Computed values

Calculations on orthorhombic La3MgN (Pmmm, no. 47) with r2SCAN+rVV10 yield a hyperbolic bandwidth of 0.00 eV and a mean imaginary dielectric constant ε₂ due to interband transitions at wavelengths of 800 to 2500 nm of 31.
With r2SCAN, we obtain for tetragonal Y2PtGa10 (I4/mmm, no. 139) a hyperbolic bandwidth of 0.00 eV and a mean imaginary dielectric constant ε₂ due to interband transitions at wavelengths of 800 to 2500 nm of 45.
With r2SCAN, we obtain for Hf2CuAl (Amm2) a hyperbolic bandwidth of 0.00 eV and a mean imaginary dielectric constant ε₂ due to interband transitions at wavelengths of 800 to 2500 nm of 31.
With r2SCAN+rVV10, we obtain for monoclinic La6P2Te3Se (C2/m, no. 12) a hyperbolic bandwidth of 0.00 eV and a mean imaginary dielectric constant ε₂ due to interband transitions at wavelengths of 800 to 2500 nm of 12.
Calculations on orthorhombic La2PdSn6 (Amm2, no. 38) with r2SCAN yield a hyperbolic bandwidth of 0.00 eV and a mean imaginary dielectric constant ε₂ due to interband transitions at wavelengths of 800 to 2500 nm of 40.
With r2SCAN, we obtain for orthorhombic SrAu3Al3 (Pmmn, no. 59) a hyperbolic bandwidth of 0.00 eV and a mean imaginary dielectric constant ε₂ due to interband transitions at wavelengths of 800 to 2500 nm of 51.
Calculations on tetragonal Ca2CoCuN (P4/mmm, no. 123) with r2SCAN yield a hyperbolic bandwidth of 0.00 eV and a mean imaginary dielectric constant ε₂ due to interband transitions at wavelengths of 800 to 2500 nm of 18.
With r2SCAN, we obtain for Sc2Hf5Zr5 (C2/m) a hyperbolic bandwidth of 0.00 eV and a mean imaginary dielectric constant ε₂ due to interband transitions at wavelengths of 800 to 2500 nm of 39.